Computed values

InAl7Pd2Ce [Cm] was studied in PET-OMat-S (machine-learned potential), where its volume of the unit cell equals 408.9 Å³ and its number of atoms in the cell equals 22.
Within r2SCAN meta-GGA, thallium cobalt trichloride [P63/mmc] is found to have a unit cell volume (Z = 2) of 245.5 Å³.
Within DFT (PBEsol), Zn2Hg2BeSe5 [R3m] is found to have a conventional cell volume (hexagonal axes) of 710.0 Å³, a number of atoms in the cell of 30 and a volume per atom of 23.67 Å³.
Sn3CuAu2 [P-3m1] was studied in DFT (PBEsol), where its volume of the unit cell equals 253.0 Å³ and its number of formula units Z equals 2.
SnRh8 [I4/mmm] was studied in r2SCAN meta-GGA, where its cell volume (Z = 2) equals 258.7 Å³ and its volume per atom equals 14.37 Å³.
PdIn2 [Fm-3m] was studied in DFT-LDA, where its unit cell volume (Z = 4) equals 248.5 Å³.
AgScTe2 [R3m] was studied in PET-OMAD-S+D3(BJ) (machine-learned potential), where its unit cell volume (hexagonal axes, Z = 3) equals 321.9 Å³.
AuNO3 [I-42m] was studied in r2SCAN+rVV10, where its unit-cell volume equals 592.8 Å³ and its number of atoms in the cell equals 40.
CdAuAlS4 [R3m] was studied in DFT (PBE), where its unit cell volume (hexagonal axes) equals 463.4 Å³ and its number of atoms in the cell equals 21.
Within r2SCAN meta-GGA, Pd5La [P6/mmm] is found to have a cell volume V of 110.5 Å³ and a number of atoms in the cell of 6.
BaFeS2O8 [C2/m] was studied in r2SCAN+U, where its conventional cell volume (24 atoms) equals 341.8 Å³ and its volume per atom equals 14.24 Å³.
SnMn3Ge2 [P6/mmm] was studied in optB86b-vdW, where its unit cell volume (Z = 1) equals 94.23 Å³.